Calculated properties

ilmenite-type CaSnO3 / rev-vdW-DF2 / volume of the conventional unit cell (hexagonal axes, 30 atoms) 413.4 Å³
Cs2Pb2I5Br (space group I4/mmm) / SCAN / unit cell volume 970.8 Å³ / number of formula units Z 2
HfTiN2 (space group P4/mmm) / r2SCAN+rVV10 / unit cell volume 42.44 Å³ / number of atoms in the cell 4
Sn3P4 (space group P6_3/m) / PET-OMat-S (machine-learned potential) / unit-cell volume (14 atoms) 420.0 Å³
TiNiCuZn (space group P4mm) / DFT-PBE / cell volume V (4 atoms) 53.92 Å³ / volume per atom 13.48 Å³
K3Na2Mn5O10 (space group P21/m) / r2SCAN+U+rVV10 / conventional cell volume (40 atoms) 483.6 Å³
TiFeO3 (space group Cmcm) / DFT-PBEsol / volume of the unit cell 190.0 Å³ / number of atoms in the cell 20
IrCu4Zn (space group Cmmm) / DFT-PBE / cell volume 152.8 Å³ / number of formula units Z 2
BaSrYVO6 (space group I-4) / DFT-PBEsol / unit-cell volume 267.7 Å³ / number of formula units Z 2 / volume per atom 13.39 Å³
BaZn3S4 (space group P3_121) / r2SCAN+rVV10 / unit-cell volume (Z = 3) 536.4 Å³
ZnCd3Ta2Pd18 (space group I4mm) / PET-OMAD-S (machine-learned potential) / unit-cell volume 725.1 Å³ / number of formula units Z 2 / volume per atom 15.11 Å³
Sc7Zr2S11 (space group P-1) / r2SCAN+rVV10 / conventional cell volume (Z = 1) 380.8 Å³
NiCu4 (space group R-3m) / DFT-PBEsol / unit-cell volume (hexagonal axes, 15 atoms) 165.7 Å³ / volume per atom 11.04 Å³
In5As4Sb (space group I-4m2) / DFT-HSE06 / unit-cell volume 594.1 Å³ / number of formula units Z 2
A15 V3Sn / SevenNet-0 (machine-learned potential) / unit-cell volume 122.3 Å³ / number of atoms in the cell 8
MgGeO2 (space group C2/m) / rev-vdW-DF2 / unit cell volume 195.2 Å³ / number of formula units Z 4
Li (space group Fm-3m) / HSE03 / unit cell volume 81.76 Å³ / number of atoms in the cell 4
vacancy-ordered double perovskite Cs2TeCl6 / PET-MAD-S 1.6 (machine-learned potential) / unit cell volume (Z = 4) 1173 Å³
YGaAl (space group P-6m2) / DFT-PBE / unit cell volume (3 atoms) 62.10 Å³
BiSeCl (space group P6_3mc) / r2SCAN+D3(BJ)-ATM / unit cell volume (6 atoms) 180.1 Å³
LaAsO3 (space group R3m) / DFT-PBEsol / cell volume (hexagonal axes, Z = 3) 299.1 Å³
CsWCl6 (space group C2/c) / DFT-r2SCAN / unit cell volume (Z = 4) 948.8 Å³ / volume per atom 29.65 Å³
GeAsSe (space group C2/m) / r2SCAN+rVV10 / conventional cell volume 338.8 Å³ / number of formula units Z 4
PdPt5Ge3 (space group Amm2) / DFT (LDA) / cell volume V (18 atoms) 267.7 Å³
CsAgCoCl4 (space group P2_1/m) / r2SCAN+U+rVV10 / unit cell volume 378.7 Å³ / number of formula units Z 2
Mg2ScNbO6 (space group P4/mmm) / SevenNet-0+D3(BJ) (machine-learned potential) / unit-cell volume 126.1 Å³ / number of atoms in the cell 10
FeCo5Al4 (space group P4/mmm) / DFT-PBEsol / cell volume 112.3 Å³ / number of atoms in the cell 10
ScBN2 (space group P3m1) / PET-OMat-S (machine-learned potential) / unit-cell volume 41.37 Å³ / number of formula units Z 1 / volume per atom 10.34 Å³
RuNbCN (space group P-6m2) / PET-OMAD-S (machine-learned potential) / volume of the conventional unit cell 47.21 Å³ / number of formula units Z 1 / volume per atom 11.80 Å³
CrSCl (space group Pmmn) / r2SCAN+rVV10 / conventional cell volume 119.4 Å³ / number of atoms in the cell 6
CaMgAu2Al (space group I-4m2) / PBEsol+D3 / unit-cell volume 204.1 Å³ / number of formula units Z 2
Ca2CdO3 (space group Immm) / DFT (LDA) / cell volume 165.3 Å³ / number of atoms in the cell 12 / volume per atom 13.78 Å³